{"compound": "hexagonal Mg6ZnIn", "space_group": "P-6m2, hexagonal", "method": "r2SCAN", "ħω_p [eV]": 6.13, "Fermi-surface rms average of vF [×10⁵ m/s]": 9.63, "bulk resistivity × electron mean free path [×10⁻¹⁶ Ω m²]": 13.4, "min. plasma freq. [eV]": 5.88, "ωp,max [eV]": 6.25, "figure of merit ρλ along the optimal transport axis [×10⁻¹⁶ Ω m²]": 13.0}
{"compound": "orthorhombic Y2NiZnSi2", "space_group": "Pmm2, orthorhombic", "method": "r2SCAN", "Y-4d N(EF) per eV per Y atom": 0.73, "Ni-3d N(EF) per eV per Ni atom": 0.56, "Zn-3d N(EF) per eV per Zn atom": 0.015, "Si-3p N(EF) per eV per Si atom": 0.33}
{"compound": "monoclinic Y4PdPt3", "space_group": "Pm, monoclinic", "method": "r2SCAN", "stiffness matrix element C11 [GPa]": 155, "stiffness matrix element C12 [GPa]": 102, "stiffness matrix element C13 [GPa]": 73.3, "stiffness matrix element C22 [GPa]": 150, "stiffness matrix element C23 [GPa]": 91.8, "stiffness matrix element C33 [GPa]": 124}
{"compound": "orthorhombic NaCl3", "space_group": "Pnma, orthorhombic", "method": "r2SCAN", "energy above hull (E_hull) [meV atom⁻¹]": 72, "cohesive energy (E_coh) [eV per atom]": 2.27, "calculated density [g/cm3]": 2.25}
{"compound": "rhombohedral ordered Mg0.5Cd0.5Te0.5Se0.5", "space_group": "R3m, rhombohedral", "method": "r2SCAN+rVV10", "vibrational Helmholtz free energy at 50 K [meV atom⁻¹]": 25, "vibrational Helmholtz free energy at 100 K [meV atom⁻¹]": 18, "vibrational Helmholtz free energy at 200 K [meV atom⁻¹]": -7, "vibrational Helmholtz free energy at 298 K [meV atom⁻¹]": -44, "vibrational Helmholtz free energy at 600 K [meV atom⁻¹]": -199, "vibrational Helmholtz free energy at 1000 K [meV atom⁻¹]": -465}
{"compound": "orthorhombic Ti2VC3", "space_group": "Immm, orthorhombic", "method": "r2SCAN", "maximum ρλ over the transport axes [×10⁻¹⁶ Ω m²]": 15.6}
{"compound": "SrMnO3", "space_group": "Pm-3m", "method": "r2SCAN", "magnetic moment [μ_B/atom]": 0.0}
{"compound": "orthorhombic La2IrSn4", "space_group": "Amm2, orthorhombic", "method": "r2SCAN", "unscreened Drude plasma energy [eV]": 3.33, "lowest bare plasma energy over all polarisations [eV]": 2.11, "first (lowest) plasmon energy [eV]": 12.90, "solar absorptance of an opaque sample [%]": 49, "visible light transmission (VLT) through a 10 nm film [%]": 28, "width of the hyperbolic region [eV]": 0.00}
{"compound": "LaMo2O7F", "space_group": "P2/c", "method": "r2SCAN", "αe": 7.64, "average energy of the polar longitudinal-optic modes [meV]": 49}
{"compound": "C9H14BrN", "space_group": "P21", "method": "r2SCAN+rVV10 shifted to the HSE06 gap", "index of refraction along b at a wavelength of 589 nm": 1.66, "n (λ = 589 nm, E at 22° to a)": 1.73, "principal index of refraction at λ = 589 nm with vibration direction 28° from c": 1.80}
{"compound": "orthorhombic MgRhZn", "space_group": "Amm2, orthorhombic", "system": "+3% biaxial strain in the (100) plane", "method": "HSE06", "density of electronic states g(E) within roughly 0.2 eV on either side of the Fermi level [states/eV per atom]": 0.213, "strain energy Es [meV atom⁻¹]": 17.37, "avg. in-plane stress (+ = tension) [GPa]": 5.694}
{"compound": "Ti4MoGa3", "space_group": "I4/mmm", "method": "r2SCAN", "shear elastic modulus [GPa]": 50.6, "E-modulus [GPa]": 136, "Poisson ratio": 0.34, "calculated density [g/cm3]": 6.63, "inverse volume compressibility [GPa]": 143, "universal anisotropic index": 4.5}